Q: What does r2SCAN meta-GGA give for Mn2Ni5Si [Pbam]?
A: The hull distance is 24 meV per atom, the cohesive energy is 4.65 eV/atom, the Fermi-level density of states is 0.33 per eV per atom, the band-structure Sommerfeld coefficient γ_band is 6.24 mJ/(mol K²) and the crystal density is 7.93 g/cm^3.

Q: What does r2SCAN meta-GGA give for Ti₂TeS₂ [P2₁/m]?
A: The hull distance is 53 meV per atom, the cohesive energy is 4.87 eV/atom, the Fermi-level density of states is 0.39 per eV per atom, the band-structure Sommerfeld coefficient γ_band is 4.55 mJ/(mol K²), the crystal density is 4.40 g/cm^3 and the SOC-corrected formation energy is -1.356 eV/atom.

Task: estimate the r2SCAN meta-GGA result for Pd₃SrSi₂ [C2/m].
Answer: hull distance 40 meV per atom, cohesive energy 4.65 eV/atom, Fermi-level density of states 0.42 per eV per atom, band-structure Sommerfeld coefficient γ_band 5.94 mJ/(mol K²) and crystal density 7.03 g/cm^3

Task: estimate the r2SCAN meta-GGA result for Sc₂AsS [P6₃/mmc].
Answer: hull distance 35 meV per atom, cohesive energy 5.31 eV/atom, Fermi-level density of states 0.47 per eV per atom, band-structure Sommerfeld coefficient γ_band 4.40 mJ/(mol K²) and crystal density 4.21 g/cm^3